borcarite (Ca4Mg[B4O6(OH)6](CO3)2) by r2SCAN+rVV10 → electron DOS effective mass 1.8 m₀, effective density of states in the conduction band at 300 K 5.9e+19 per cm³, E_CB2 − E_CB1 0.70 eV, effective mass (holes) 6.6 m₀, mdh* 7.5 m₀, VB effective density of states at 300 K 5.1e+20 per cm³